Computed values

HSE06 hybrid DFT run on F-43m CuCl (110)/I-42d CuGaSe2 (110) interface (remark: this method missed its lab check) finished: valence band offset of CuCl with respect to CuGaSe2 = -0.25 eV, conduction band offset of CuCl with respect to CuGaSe2 = 0.73 eV
HSE06 hybrid DFT run on Pt2OsSb2As2Te2 [Pbca] finished: computed minimum direct band gap = 0.67 eV, computed SOC-corrected band gap = 0.33 eV
DFT (PBEsol) run on SnPTe3 [P-1] finished: electronic density of states near the Fermi level (within about 0.4 eV) = 0.345 states/eV per atom, energy difference ΔE with respect to the P21/m ordered configuration = 21.93 meV per atom
r2SCAN meta-GGA run on Zn2AuTi3 [P4/mmm] finished: real relative permittivity (n² − k²) at 633 nm = -0.46, imaginary permittivity ε″ at 633 nm = 17
HSE06 hybrid DFT run on baddeleyite (ZrO2), vacancy on the Zr sublattice adjacent to F incorporated on the O sublattice (remark: the host may rearrange around F_O–v_Zr(+1); F_O–v_Zr can rearrange into a lower defect; shallow levels aren't counted) finished: max. stable charge state = 1 e
r²SCAN with HSE06 band edges run on WCu2O4 [P-1], Zn incorporated on the Cu sublattice, Wyckoff 2i, at 0.22 0.7 0.4 in direct coordinates finished: E_ZPL (hole capture, initial charge 0) = 1.58 eV, lattice relaxation energy for hole capture by the 0 charge state = 0.25 eV, average phonon energy for hole capture in charge state 0 = 60 meV, classical activation energy for non-radiative capture of a hole by the defect with charge 0 = 1.80 eV, vertical emission energy for radiative hole capture by the 0 state = 1.33 eV, emission FWHM at 300 K for hole capture in charge state 0 = 0.32 eV
r²SCAN+SOC run on In4BiSe3 [I4/mmm] finished: electronic density of states near the Fermi level (within about 0.2 eV) = 0.364 states/eV per atom
r²SCAN+rVV10 run on Np2InRb3S6 [C2/m] finished: magnetization M = 0.67 μ_B/atom